Rb2UPo3 (C2/m) was studied in r2SCAN+rVV10, where its distance to the convex hull equals 0.0 meV/atom, its cohesive energy (E_coh) equals 3.46 eV atom⁻¹, its mass per unit volume equals 6.70 g cm⁻³ and its formation energy E_f calculated with spin–orbit coupling (SOC) equals -0.897 eV atom⁻¹. Pd5In2Ge (No. 55) was studied in r2SCAN, where its unit cell dimension a equals 5.641 Å, its lattice constant b equals 10.87 Å and its lattice constant c equals 4.225 Å. Within r2SCAN+U+rVV10, Rb3Na3MnBr8 (No. 166) is found to have an average manganese spin moment with its induced spin polarisation included of 5 μB. PdGe on CdZnTe2(001) was studied in r2SCAN, where its γ_int equals 0.48 J m⁻².